DFT results

[GGA-PBEsol] CaMg3 (#225): cell volume (Z = 4) = 407.3 Å³
[GGA-PBEsol] AlAsAu3Sb (#11): cell volume (12 atoms) = 234.0 Å³
[SevenNet-l3i5 (machine-learned potential)] ZrTiNbN3 (I4mm): cell volume = 132.5 Å³, number of formula units Z = 2, volume per atom = 11.04 Å³
[GGA-PBEsol] Al5GaNi6 (#65): cell volume (24 atoms) = 281.7 Å³
[r2SCAN+SOC] GaHfSiZr3 (#5): cell volume (12 atoms) = 236.0 Å³, volume per atom = 19.67 Å³
[HSE06 hybrid DFT] CdHgMgS4Zn (#82): cell volume = 374.0 Å³, number of formula units Z = 2
[vdW-DF3-opt2] Bi2SSe2 (#166): cell volume (hexagonal axes) = 417.1 Å³, number of formula units Z = 3, volume per atom = 27.81 Å³
[r2SCAN+rVV10] FeI12La6Na (#148): cell volume (hexagonal axes, 60 atoms) = 2452 Å³, volume per atom = 40.87 Å³